Simulation summary

TcV5Si2 (P-4m2, #115) by r²SCAN => V 3d PDOS per atom integrated over occupied states 4.0, occupied V 3d band center relative to the Fermi level -1.65 eV, Tc 4d PDOS per atom integrated over occupied states 6.3, occupied Tc 4d band center relative to the Fermi level -2.70 eV, Si 3p PDOS per atom integrated over occupied states 3.1, occupied Si 3p band center relative to the Fermi level -3.70 eV
InAl5As3Bi3 (P3m1), on the lattice of InAl5As3Sb3 by r²SCAN => C33 125.1 GPa, C44 27.60 GPa, Poisson's ratio (Hill) 0.290, polycrystalline longitudinal sound velocity 4.379 km s⁻¹, S-wave velocity of the polycrystalline material 2.381 km s⁻¹, elastic Debye temperature θD 263.4 K
Ni6NbHf (P-6m2, #187) by r²SCAN => plasma frequency 2.93 eV, root-mean-square Fermi velocity 2.85 ×10⁵ m/s, bulk resistivity × electron mean free path 19.0 ×10⁻¹⁶ Ω m², ωp,min 2.61 eV, plasma frequency along the direction where it is highest 3.47 eV, ρ0λ along the best axis 11.3 ×10⁻¹⁶ Ω m²
MgMnSnF6 (P312) by r2SCAN+U => bulk modulus B 71 GPa
Rb2PbF6 (P-3m1) by r2SCAN shifted to the HSE06 gap => direct optical absorption onset E_onset at 1 μm⁻¹ 5.79 eV, theoretical absorption onset relative to the band gap 0.14 eV, direct optical absorption onset E_onset at 10 μm⁻¹ 6.12 eV, absorption coefficient at 589 nm from direct transitions 0.00 per μm, theoretical maximum power conversion efficiency of a 0.5 μm thick solar cell from direct absorption 0.0 %
Ga5PtU (P4/mmm, #123) by r²SCAN => shear modulus 65 GPa, elastic modulus (E) 161 GPa
OsLi3H7 (Cm, #8) by r²SCAN => electron effective mass along b 0.76 m_0, electron effective mass at 5° from [10−1] 3.3 m_0, electron effective mass at 18° from [101] 4.8 m_0
EuLa2B2N4 (Immm, #71) by r²SCAN => Eu local moment 6.51 Bohr magnetons
In0.125Al0.875As0.5Sb0.5/Al0.75Ga0.25As0.5625Sb0.4375 heterojunction, pseudomorphic on InP(001) by HSE06 + SOC => valence band offset Ev(first layer) − Ev(second layer) 0.029 eV, theoretical bandgap of the first layer 1.511 eV, theoretical bandgap of the second layer 1.544 eV
ordered Cs2SnBr1.5Cl4.5 (Cmm2, #35) by r²SCAN => magnetic moment per atom 0.00 μB/atom
ZnIrCa4 (C2/c, #15) by r²SCAN => partial DOS of Ca 3d states at EF per eV and Ca atom 0.41, partial DOS of Ir 5d states at EF per eV and Ir atom 0.18, partial DOS of Zn 3d states at EF per eV and Zn atom 0.004
Co3Sb4O6F6 (R3, #146) by r2SCAN+U => linear strain along a (%) per 1% increase in volume 0.37, percent change in lattice parameter c per 1% change in volume 0.26